Calculated properties

| Compound | Symmetry | Functional | Result | experiment |
|---|---|---|---|---|
| tetragonal Al$_8$Fe$_4$Nd | I4/mmm | DFT-r2SCAN | formation energy relative to the convex hull 0.0 meV/atom; DOS at E$_F$ 0.53 per eV per atom; unrenormalized Sommerfeld coefficient γ$_0$ 16.2 mJ/(mol K²); crystallographic density D$_x$ 4.99 g/cm³; μ$_{net}$ without 4f moments 7.38 μB per formula unit | - |
| TbB6 | Pm-3m | DFT-r2SCAN | formation energy relative to the convex hull 5 meV/atom; DOS at E$_F$ 0.11 per eV per atom; unrenormalized Sommerfeld coefficient γ$_0$ 1.82 mJ/(mol K²); crystallographic density D$_x$ 5.44 g/cm³ | density 5.37 g/cm³ (cubic, theoretical density from lattice) |
| orthorhombic AlAg$_2$SrS$_4$ | I222 | DFT-r2SCAN | formation energy relative to the convex hull 17 meV/atom; atomization energy per atom 3.95 eV/atom; DOS at E$_F$ 0.37 per eV per atom; unrenormalized Sommerfeld coefficient γ$_0$ 6.88 mJ/(mol K²); crystallographic density D$_x$ 4.39 g/cm³ | - |
| orthorhombic InPdNb$_4$ | Cmmm | DFT-r2SCAN | formation energy relative to the convex hull 0.0 meV/atom; atomization energy per atom 5.59 eV/atom; DOS at E$_F$ 0.60 per eV per atom; unrenormalized Sommerfeld coefficient γ$_0$ 8.46 mJ/(mol K²); crystallographic density D$_x$ 9.19 g/cm³ | - |
| monoclinic Fe$_2$La$_2$Si$_2$C | C2/m | DFT-r2SCAN | formation energy relative to the convex hull 0.0 meV/atom; atomization energy per atom 5.39 eV/atom; DOS at E$_F$ 0.23 per eV per atom; unrenormalized Sommerfeld coefficient γ$_0$ 3.85 mJ/(mol K²); crystallographic density D$_x$ 5.92 g/cm³ | - |
| trigonal Mn$_2$CoAc$_3$O$_9$ | P-3m1 | r2SCAN+U | formation energy relative to the convex hull 18 meV/atom; DOS at E$_F$ 0.10 per eV per atom; unrenormalized Sommerfeld coefficient γ$_0$ 3.6 mJ/(mol K²); crystallographic density D$_x$ 8.91 g/cm³; formation energy per atom including spin-orbit coupling -2.883 eV/atom | - |
| tetragonal InMgSr$_4$ | P4/mmm | DFT-r2SCAN | formation energy relative to the convex hull 49 meV/atom; atomization energy per atom 2.09 eV/atom; DOS at E$_F$ 0.58 per eV per atom; unrenormalized Sommerfeld coefficient γ$_0$ 8.22 mJ/(mol K²); crystallographic density D$_x$ 3.22 g/cm³ | - |
| tetragonal InRh$_2$NiC | P4/mmm | DFT-r2SCAN | formation energy relative to the convex hull 87 meV/atom; atomization energy per atom 5.24 eV/atom; DOS at E$_F$ 0.65 per eV per atom; unrenormalized Sommerfeld coefficient γ$_0$ 7.65 mJ/(mol K²); crystallographic density D$_x$ 10.08 g/cm³ | - |
| V6CrFe5 | Immm | DFT-r2SCAN | formation energy relative to the convex hull 32 meV/atom; atomization energy per atom 4.64 eV/atom; DOS at E$_F$ 0.66 per eV per atom; unrenormalized Sommerfeld coefficient γ$_0$ 18.6 mJ/(mol K²); crystallographic density D$_x$ 6.89 g/cm³ | - |
| tetragonal Cu$_4$ScP$_2$ | P4$_2$/mnm | DFT-r2SCAN | formation energy relative to the convex hull 8 meV/atom; atomization energy per atom 4.31 eV/atom; DOS at E$_F$ 0.24 per eV per atom; unrenormalized Sommerfeld coefficient γ$_0$ 4.06 mJ/(mol K²); crystallographic density D$_x$ 6.47 g/cm³ | - |
| orthorhombic PuNpBiO$_2$ | Cmcm | DFT-r2SCAN | formation energy relative to the convex hull 0.0 meV/atom; atomization energy per atom 5.73 eV/atom; DOS at E$_F$ 0.65 per eV per atom; unrenormalized Sommerfeld coefficient γ$_0$ 7.60 mJ/(mol K²); crystallographic density D$_x$ 11.44 g/cm³; formation energy per atom including spin-orbit coupling -2.608 eV/atom | - |
| orthorhombic GaNb$_6$C$_4$ | Cmcm | DFT-r2SCAN | formation energy relative to the convex hull 19 meV/atom; atomization energy per atom 7.18 eV/atom; DOS at E$_F$ 0.35 per eV per atom; unrenormalized Sommerfeld coefficient γ$_0$ 9.1 mJ/(mol K²); crystallographic density D$_x$ 7.85 g/cm³ | - |
| hexagonal Ga$_3$Zr$_{10}$Sb$_3$ | P-62m | DFT-r2SCAN | formation energy relative to the convex hull 23 meV/atom; atomization energy per atom 5.29 eV/atom; DOS at E$_F$ 0.47 per eV per atom; unrenormalized Sommerfeld coefficient γ$_0$ 17.8 mJ/(mol K²); crystallographic density D$_x$ 7.21 g/cm³; formation energy per atom including spin-orbit coupling -0.727 eV/atom | - |
| tetragonal In$_4$La$_9$ | I4/m | DFT-r2SCAN | formation energy relative to the convex hull 23 meV/atom; atomization energy per atom 3.90 eV/atom; DOS at E$_F$ 1.08 per eV per atom; unrenormalized Sommerfeld coefficient γ$_0$ 33.1 mJ/(mol K²); crystallographic density D$_x$ 6.42 g/cm³ | - |
| V3Fe5 | Im-3m | DFT-r2SCAN | formation energy relative to the convex hull 61 meV/atom; atomization energy per atom 4.73 eV/atom; DOS at E$_F$ 0.67 per eV per atom; unrenormalized Sommerfeld coefficient γ$_0$ 12.64 mJ/(mol K²); crystallographic density D$_x$ 7.36 g/cm³ | - |
| orthorhombic Ti$_5$Hf | Immm | DFT-r2SCAN | formation energy relative to the convex hull 6 meV/atom; atomization energy per atom 4.97 eV/atom; DOS at E$_F$ 0.64 per eV per atom; unrenormalized Sommerfeld coefficient γ$_0$ 9.06 mJ/(mol K²); crystallographic density D$_x$ 6.35 g/cm³; formation energy per atom including spin-orbit coupling -0.006 eV/atom | - |
| orthorhombic Pt$_2$PuGeH | Cmcm | DFT-r2SCAN | formation energy relative to the convex hull 36 meV/atom; atomization energy per atom 4.91 eV/atom; DOS at E$_F$ 0.42 per eV per atom; unrenormalized Sommerfeld coefficient γ$_0$ 4.95 mJ/(mol K²); crystallographic density D$_x$ 14.75 g/cm³; formation energy per atom including spin-orbit coupling -0.707 eV/atom | - |
| orthorhombic GaY$_2$P | Cmcm | DFT-r2SCAN | formation energy relative to the convex hull 12 meV/atom; atomization energy per atom 4.92 eV/atom; DOS at E$_F$ 0.41 per eV per atom; unrenormalized Sommerfeld coefficient γ$_0$ 3.88 mJ/(mol K²); crystallographic density D$_x$ 4.90 g/cm³ | - |
| orthorhombic Sc$_4$AsO$_2$ | Cccm | DFT-r2SCAN | formation energy relative to the convex hull 110 meV/atom; atomization energy per atom 5.72 eV/atom; DOS at E$_F$ 0.47 per eV per atom; unrenormalized Sommerfeld coefficient γ$_0$ 7.70 mJ/(mol K²); crystallographic density D$_x$ 3.81 g/cm³ | - |
| FeNiGe | P63/mmc | DFT-r2SCAN | formation energy relative to the convex hull 52 meV/atom; atomization energy per atom 4.53 eV/atom; DOS at E$_F$ 0.47 per eV per atom; unrenormalized Sommerfeld coefficient γ$_0$ 3.30 mJ/(mol K²); crystallographic density D$_x$ 8.54 g/cm³ | - |
| monoclinic PaYK$_2$S$_4$ | P2/m | r2SCAN+rVV10 | formation energy relative to the convex hull 51 meV/atom; atomization energy per atom 5.12 eV/atom; DOS at E$_F$ 0.27 per eV per atom; unrenormalized Sommerfeld coefficient γ$_0$ 5.04 mJ/(mol K²); crystallographic density D$_x$ 4.24 g/cm³; formation energy per atom including spin-orbit coupling -1.949 eV/atom | - |
| orthorhombic TaTiN | Pnma | DFT-r2SCAN | formation energy relative to the convex hull 55 meV/atom; atomization energy per atom 7.06 eV/atom; DOS at E$_F$ 0.28 per eV per atom; unrenormalized Sommerfeld coefficient γ$_0$ 1.95 mJ/(mol K²); crystallographic density D$_x$ 10.53 g/cm³; formation energy per atom including spin-orbit coupling -1.253 eV/atom | - |
| orthorhombic NpPtMg$_2$O$_8$ | Cmmm | DFT-r2SCAN | formation energy relative to the convex hull 93 meV/atom; atomization energy per atom 5.11 eV/atom; DOS at E$_F$ 0.25 per eV per atom; unrenormalized Sommerfeld coefficient γ$_0$ 7.1 mJ/(mol K²); crystallographic density D$_x$ 7.24 g/cm³; formation energy per atom including spin-orbit coupling -2.128 eV/atom | - |
| Fe6GaSi | P4/mmm | DFT-r2SCAN | formation energy relative to the convex hull 35 meV/atom; atomization energy per atom 4.57 eV/atom; DOS at E$_F$ 0.59 per eV per atom; unrenormalized Sommerfeld coefficient γ$_0$ 11.04 mJ/(mol K²); crystallographic density D$_x$ 7.65 g/cm³ | - |